Compound & Symmetry & Method & Remark & Result \\
\hline
Ga2Al5As4Sb3 & R3m & GGA-PBEsol & - & unit cell volume (hexagonal axes) 1070 Å³; number of atoms in the cell 42 \\
ZrMoTi₆S₁₆ & Immm & GFN1-xTB (tight binding) & doubtful: it relaxed to a cell whose proportions differ from the given one's by over 8% & conventional cell volume 914.9 Å³; number of atoms in the cell 48; volume per atom 19.06 Å³ \\
Tl2NiMnO6 & P21/c & r2SCANh & - & unit cell volume (20 atoms) 216.2 Å³ \\
MnFe3Ni3 & R3m & GGA-PBEsol & doubtful & cell volume V (hexagonal axes, Z = 3) 218.4 Å³; volume per atom 10.40 Å³ \\
AuCuGa₂O₄ & P-6m2 & GGA-PBEsol & - & cell volume V 91.45 Å³; number of formula units Z 1 \\
RaAgCoF₆ & F-43m & r2SCAN+U & - & cell volume V 520.6 Å³; number of atoms in the cell 36 \\
Ga₃BP₄ & P-4m2 & PET-MAD-S 1.6+D3(BJ) (machine-learned potential) & - & volume of the conventional unit cell 140.7 Å³; number of atoms in the cell 8 \\
TiMo₂Co & Imm2 & GGA-PBEsol & - & cell volume (8 atoms) 112.7 Å³ \\
Pb₃SiGe₄ & Amm2 & r²SCAN & - & volume of the conventional unit cell (16 atoms) 464.1 Å³ \\
Ga₄AlBAs₆ & P3m1 & GFN1-xTB (tight binding) & - & unit-cell volume (Z = 1) 261.1 Å³; volume per atom 21.76 Å³ \\
allabogdanite (Fe2P) & Pnma & r²SCAN & - & unit-cell volume 133.1 Å³; number of atoms in the cell 12 \\
In₃Al₂N₄As & Imm2 & GAM & - & cell volume V (Z = 2) 323.1 Å³ \\